First-principles data

Within a dielectric-dependent hybrid with spin–orbit coupling, the strontium titanate–BaHf<sub>0.25</sub>Ge<sub>0.75</sub>O<sub>3</sub> heterointerface grown on NdGaO<sub>3</sub>(001) is found to have an E<sub>v</sub>(first layer) - E<sub>v</sub>(second layer) of 0.322 eV, a calculated energy gap of the first layer of 3.520 eV and a calculated energy gap of the second layer of 3.938 eV. the Al<sub>0.1875</sub>Ga<sub>0.8125</sub>N–In<sub>0.0625</sub>Al<sub>0.9375</sub>N heterointerface grown on In<sub>0.125</sub>Al<sub>0.875</sub>N(10−10) was studied in HSE06 with spin–orbit coupling (remark: this method failed a lab check: barrier for holes), where its E<sub>v</sub>(first layer) - E<sub>v</sub>(second layer) equals 0.466 eV. Within a dielectric-dependent hybrid with spin–orbit coupling, the lanthanum scandate–CaHf<sub>0.75</sub>Ti<sub>0.25</sub>O<sub>3</sub> heterointerface grown on CaHf<sub>0.75</sub>Ti<sub>0.25</sub>O<sub>3</sub>(001) is found to have an E<sub>v</sub>(first layer) - E<sub>v</sub>(second layer) of 0.279 eV, a calculated energy gap of the first layer of 6.211 eV and a calculated energy gap of the second layer of 5.063 eV. the SrZr<sub>0.25</sub>Ti<sub>0.75</sub>O<sub>3</sub>–Ba<sub>0.5</sub>Pb<sub>0.5</sub>HfO<sub>3</sub> heterointerface grown on PrScO<sub>3</sub>(001) was studied in a dielectric-dependent hybrid with spin–orbit coupling, where its E<sub>v</sub>(first layer) - E<sub>v</sub>(second layer) equals -0.427 eV, its calculated energy gap of the first layer equals 3.661 eV and its calculated energy gap of the second layer equals 3.961 eV. Within HSE06 with spin–orbit coupling, the gallium arsenide–Hg<sub>0.5</sub>Mg<sub>0.5</sub>S<sub>0.875</sub>Te<sub>0.125</sub> heterointerface grown on Cd<sub>0.625</sub>Mg<sub>0.375</sub>S(110) is found to have an E<sub>v</sub>(first layer) - E<sub>v</sub>(second layer) of 0.890 eV, a calculated energy gap of the first layer of 0.870 eV and a calculated energy gap of the second layer of 1.637 eV. LaScO3/PbSn0.5Ti0.5O3 on PbSn0.5Ti0.5O3(001) was studied in a dielectric-dependent hybrid with spin–orbit coupling, where its E<sub>v</sub>(first layer) - E<sub>v</sub>(second layer) equals -0.759 eV, its calculated energy gap of the first layer equals 6.192 eV and its calculated energy gap of the second layer equals 3.298 eV. the SrZr<sub>0.5</sub>Sn<sub>0.5</sub>O<sub>3</sub>–strontium zirconate heterointerface grown on PbSnO<sub>3</sub>(001) was studied in a dielectric-dependent hybrid with spin–orbit coupling, where its E<sub>v</sub>(first layer) - E<sub>v</sub>(second layer) equals -0.144 eV, its calculated energy gap of the first layer equals 6.728 eV and its calculated energy gap of the second layer equals 5.913 eV. Within HSE06 with spin–orbit coupling, the In<sub>0.4375</sub>Al<sub>0.4375</sub>Ga<sub>0.125</sub>P–gallium arsenide heterointerface grown on GaAs(001) is found to have an E<sub>v</sub>(first layer) - E<sub>v</sub>(second layer) of -0.721 eV, a calculated energy gap of the first layer of 2.16 eV and a calculated energy gap of the second layer of 1.30 eV. Within HSE06 with spin–orbit coupling, the AlAs<sub>0.8125</sub>Sb<sub>0.1875</sub>–Al<sub>0.25</sub>Ga<sub>0.75</sub>As<sub>0.8125</sub>Sb<sub>0.1875</sub> heterointerface grown on AlAs<sub>0.8125</sub>Sb<sub>0.1875</sub>(001) is found to have an E<sub>v</sub>(first layer) - E<sub>v</sub>(second layer) of -0.373 eV, a calculated energy gap of the first layer of 1.649 eV and a calculated energy gap of the second layer of 1.267 eV. Within a dielectric-dependent hybrid with spin–orbit coupling, Ba0.5Pb0.5TiO3/AgNbO3 on AgNbO3(001) is found to have an E<sub>v</sub>(first layer) - E<sub>v</sub>(second layer) of 0.160 eV, a calculated energy gap of the first layer of 2.506 eV and a calculated energy gap of the second layer of 2.263 eV. the InAs<sub>0.5625</sub>P<sub>0.4375</sub>–Cd<sub>0.5625</sub>Mg<sub>0.4375</sub>S<sub>0.0625</sub>Se<sub>0.9375</sub> heterointerface grown on InP(110) was studied in HSE06 with spin–orbit coupling, where its E<sub>v</sub>(first layer) - E<sub>v</sub>(second layer) equals 1.089 eV, its calculated energy gap of the first layer equals 0.791 eV and its calculated energy gap of the second layer equals 2.217 eV. Within HSE06 with spin–orbit coupling, the MgSe<sub>0.8125</sub>Te<sub>0.1875</sub>–AlP<sub>0.125</sub>Sb<sub>0.875</sub> heterointerface grown on GaSb(110) is found to have an E<sub>v</sub>(first layer) - E<sub>v</sub>(second layer) of -1.709 eV, a calculated energy gap of the first layer of 2.832 eV and a calculated energy gap of the second layer of 1.445 eV. ZnO/Mg0.3125Cd0.125Zn0.5625O on ZnO(0001) was studied in HSE06 with spin–orbit coupling (remark: this method failed a lab check: barrier for holes), where its E<sub>v</sub>(first layer) - E<sub>v</sub>(second layer) equals 0.122 eV. the Sr<sub>0.5</sub>Pb<sub>0.5</sub>Zr<sub>0.75</sub>Ti<sub>0.25</sub>O<sub>3</sub>–lanthanum scandate heterointerface grown on LaScO<sub>3</sub>(001) was studied in a dielectric-dependent hybrid with spin–orbit coupling, where its E<sub>v</sub>(first layer) - E<sub>v</sub>(second layer) equals 0.759 eV, its calculated energy gap of the first layer equals 3.396 eV and its calculated energy gap of the second layer equals 6.168 eV. Within HSE06 with spin–orbit coupling, GaN/Al0.5Ga0.5N on ZnO(0001) (remark: this method failed a lab check: barrier for holes) is found to have an E<sub>v</sub>(first layer) - E<sub>v</sub>(second layer) of 0.274 eV. the lanthanum indate–strontium zirconate heterointerface grown on PrScO<sub>3</sub>(001) was studied in a dielectric-dependent hybrid with spin–orbit coupling, where its E<sub>v</sub>(first layer) - E<sub>v</sub>(second layer) equals 0.709 eV, its calculated energy gap of the first layer equals 4.899 eV and its calculated energy gap of the second layer equals 5.876 eV.